Calculated properties

Compound  Symmetry  Functional  Result
BaNiLiGa  R3m  HSE06  conventional cell volume (hexagonal axes) 274.1 Å³; number of atoms in the cell 12; volume per atom 22.84 Å³
tetragonal Ge1 Zr2  P4/nmm  PBEsol  volume of the unit cell (Z = 2) 117.2 Å³
LaNiPdAs2  I-4m2  HSE06  unit cell volume 182.1 Å³; number of atoms in the cell 10
monoclinic Co1 Fe1 Ni5 Pd4  Cm  PBEsol  cell volume V 266.8 Å³; number of formula units Z 2
ThO2  P4/nmm  r2SCAN  conventional cell volume 83.76 Å³; number of formula units Z 2
rhombohedral Cd2 Hf1 O6 Ti1  R3  SevenNet-l3i5 (machine-learned potential)  conventional cell volume (hexagonal axes, 30 atoms) 370.3 Å³; volume per atom 12.34 Å³
T2-Ta5B2Si  -  PET-OMat-S (machine-learned potential)  unit-cell volume 452.0 Å³; number of atoms in the cell 32; volume per atom 14.12 Å³
PaN  Fm-3m  r2SCAN  volume of the unit cell 121.0 Å³; number of atoms in the cell 8; volume per atom 15.12 Å³
L12 FePt3  Pm-3m  PET-OMATPES (a learned potential that was trained on r²SCAN), at its own relaxed structure and not DFT's  unit cell volume 58.84 Å³; number of formula units Z 1
MgZn2Hg2Se2Te3  P1  LDA  volume of the conventional unit cell (20 atoms) 557.8 Å³
orthorhombic Ga1 Mg14 Mo1  Amm2  PBEsol  unit cell volume (32 atoms) 661.7 Å³
rhombohedral Al2 O3  R3m  SevenNet-0 (machine-learned potential)  unit cell volume (hexagonal axes) 139.2 Å³; number of atoms in the cell 15; volume per atom 9.279 Å³